Within DFT-PBEsol, tetragonal O9 Pb3 Ru2 Sn1 (P4/mmm) is found to have a cell volume (15 atoms) of 189.8 Å³ and a volume per atom of 12.65 Å³.
Within DFT-PBEsol, trigonal InAsO4 (indium orthoarsenate) (P3121) is found to have a cell volume of 273.1 Å³ and a number of formula units Z of 3.
L12 Fe3Ni (Pm-3m) was studied in DFT-r2SCAN, where its cell volume (4 atoms) equals 46.56 Å³.
Within DFT-r2SCAN, monoclinic As5 Bi1 Y6 (C2/m) is found to have a cell volume of 619.1 Å³ and a number of atoms in the cell of 24.
Within DFT-r2SCAN, triclinic Br1 Cl4 K1 (P-1) is found to have a cell volume (12 atoms) of 376.8 Å³.
Na2Pt (P63/mmc) was studied in PET-OMat-S (machine-learned potential), where its cell volume equals 130.0 Å³, its number of atoms in the cell equals 6 and its volume per atom equals 21.66 Å³.
Within r2SCAN+rVV10, monoclinic O7 W1 Zr2 (Pc) is found to have a cell volume of 964.0 Å³ and a number of formula units Z of 8.
Within DFT-PBE, TiNbCoAl5 (P4/mmm) is found to have a cell volume (8 atoms) of 121.8 Å³.
Within DFT (LDA), monoclinic Be3 Cd2 Mg1 Se6 (C2) is found to have a cell volume (Z = 2) of 504.7 Å³.
NiAs-type vanadium(II) sulfide (P63/mmc) was studied in SevenNet-0 (machine-learned potential), where its cell volume (Z = 2) equals 53.17 Å³.
hexagonal La9 Ni1 (P-6m2) was studied in DFT-PBE, where its cell volume (10 atoms) equals 349.3 Å³.
Within DFT-PBEsol, cubic Ag2 Mg1 Sc1 (Fm-3m) is found to have a cell volume of 294.7 Å³ and a number of formula units Z of 4.
Within DFT-r2SCAN, LaNiScS3 (P21/m) is found to have a cell volume of 237.1 Å³, a number of formula units Z of 2 and a volume per atom of 19.76 Å³.
Within HISS+SOC, trigonal O1 Ti1 Zr1 (P3m1) is found to have a cell volume of 41.51 Å³, a number of atoms in the cell of 3 and a volume per atom of 13.84 Å³.
MgPb3Sn2Te6 (P3m1) was studied in PET-OMat-S (machine-learned potential), where its cell volume (12 atoms) equals 397.5 Å³.
Within DFT-PBEsol, cubic Al1 Ir4 Nb1 (F-43m) is found to have a cell volume of 376.4 Å³, a number of formula units Z of 4 and a volume per atom of 15.69 Å³.
orthorhombic Nb1 Se8 W3 (Pmm2) was studied in PBE+D3(BJ), where its cell volume equals 241.2 Å³ and its number of atoms in the cell equals 12.
Sc4RuPd2Zn (C2/m) was studied in DFT-PBEsol, where its cell volume equals 274.5 Å³ and its number of atoms in the cell equals 16.
hexagonal Ba1 Li2 (P6/mmm) was studied in DFT-PBE, where its cell volume (Z = 1) equals 112.9 Å³.
tetragonal P2 S8 Zn3 (P-4n2) was studied in DFT-PBE, where its cell volume (26 atoms) equals 575.4 Å³.
trigonal Hg2 S1 Te1 (P3m1) was studied in DFT-PBE, where its cell volume equals 128.9 Å³ and its number of atoms in the cell equals 4.
Within r2SCAN+rVV10, hexagonal Rb2 Sc6 Te9 (P-62m) is found to have a cell volume of 547.2 Å³, a number of formula units Z of 1 and a volume per atom of 32.19 Å³.
Within r2SCAN+rVV10, tetragonal Nb1 Pt1 Ru2 (P4/mmm) is found to have a cell volume of 58.56 Å³ and a number of atoms in the cell of 4.
Within CHGNet 0.3.0+D3(BJ) (machine-learned potential), orthorhombic H3 I1 Si1 (Pmn21) is found to have a cell volume of 166.2 Å³ and a number of formula units Z of 2.
tetragonal Cl6 Cr1 Cs2 Sn1 (I4/mmm) was studied in DFT-HSE06, where its cell volume (Z = 2) equals 618.2 Å³ and its volume per atom equals 30.91 Å³.
Within HISS, monoclinic Ge1 O4 Si1 (Cm) is found to have a cell volume of 405.5 Å³ and a number of atoms in the cell of 24.
Within DFT-PBEsol, orthorhombic Al5 Ta3 (Fmm2) is found to have a cell volume of 526.8 Å³ and a number of atoms in the cell of 32.
Within DFT-r2SCAN, orthorhombic Hg1 Zn2 (Cmmm) is found to have a cell volume (12 atoms) of 207.6 Å³.
tetragonal Ca1 Pb4 S5 (I4/m) was studied in DFT-PBEsol, where its cell volume equals 503.0 Å³ and its number of formula units Z equals 2.
CsZn2ScBr8 (R-3) was studied in r2SCAN+rVV10, where its cell volume (hexagonal axes) equals 1091 Å³ and its number of atoms in the cell equals 36.
Within DFT-PBE, tetragonal Cu2 Ni1 Pd2 (P4/mmm) is found to have a cell volume of 131.6 Å³, a number of atoms in the cell of 10 and a volume per atom of 13.16 Å³.
Zr2PtIrSi2 (Pmn21) was studied in PET-OMAD-S (machine-learned potential), where its cell volume equals 190.8 Å³, its number of atoms in the cell equals 12 and its volume per atom equals 15.90 Å³.